Calculations on Au2RhIn intermetallic in P4/mmm, #123 with DFT (r2SCAN) yield a unit cell volume (4 atoms) of 68.04 Å³.

With PET-MAD-S 1.6+D3(BJ) (machine-learned potential), we obtain for magnesium telluride (MgTe) in R-3m, #166 a volume of the unit cell (hexagonal axes, 12 atoms) of 387.8 Å³.